Simulation summary

Compound  Space group  Method  Result
Sr2Pd3Zn  P63/mmc, hexagonal  r²SCAN  average Sr Bader charge 1.28 e; average Pd Bader charge -0.86 e; average Zn Bader charge 0.01 e
ZrFe5Si3  P4/mmm, tetragonal  r²SCAN  average Zr Bader charge 1.56 e; average Fe Bader charge 0.07 e; average Si Bader charge -0.63 e
NaCl-type SmBi  -  r²SCAN+rVV10  average Sm Bader charge 1.56 e; average Bi Bader charge -1.56 e
Bi2Pd2O7  Fd-3m, cubic  r²SCAN  average Bi Bader charge 2.00 e; average Pd Bader charge 1.52 e; average O Bader charge -1.01 e
Ta3NiC  Cmcm, orthorhombic  r²SCAN  average Ta Bader charge 1.19 e; average Ni Bader charge -1.47 e; average C Bader charge -2.10 e
U3Co7B2  P63/mmc, hexagonal  r²SCAN  average U Bader charge 1.06 e; average Co Bader charge -0.34 e; average B Bader charge -0.42 e
Nb2Se9  P-1  r²SCAN+rVV10  average Nb Bader charge 1.50 e; average Se Bader charge -0.33 e
C16H28N6O16U2  P-1, triclinic  r²SCAN+rVV10  average N Bader charge -0.58 e; average H Bader charge 0.12 e; average U Bader charge 3.04 e; average C Bader charge 0.46 e; average O Bader charge -0.83 e
PdPt3B2  Pm, monoclinic  r²SCAN  average Pd Bader charge 0.06 e; average Pt Bader charge -0.28 e; average B Bader charge 0.39 e
SnSiS3  P21/c  r²SCAN+rVV10  average Sn Bader charge 1.13 e; average Si Bader charge 2.68 e; average S Bader charge -1.27 e
CdGaF5·7H2O  P-1  r²SCAN+rVV10  average Cd Bader charge 1.45 e; average Ga Bader charge 2.19 e; average O Bader charge -1.26 e; average H Bader charge 0.65 e; average F Bader charge -0.79 e
BaBeBr4  Pnna, orthorhombic  r²SCAN+rVV10  average Ba Bader charge 1.58 e; average Be Bader charge 1.69 e; average Br Bader charge -0.82 e
NbV6W  Amm2, orthorhombic  r²SCAN  average Nb Bader charge -0.16 e; average V Bader charge 0.26 e; average W Bader charge -1.40 e
K4H2S  I41/amd, tetragonal  r²SCAN+rVV10  average K Bader charge 0.78 e; average H Bader charge -0.79 e; average S Bader charge -1.54 e
AgMnIn4S8  R3m  r²SCAN  average Ag Bader charge 0.47 e; average Mn Bader charge 1.35 e; average In Bader charge 1.44 e; average S Bader charge -0.95 e
Mg16InAl12  Cm, monoclinic  r²SCAN  average Mg Bader charge 1.38 e; average In Bader charge -1.47 e; average Al Bader charge -1.72 e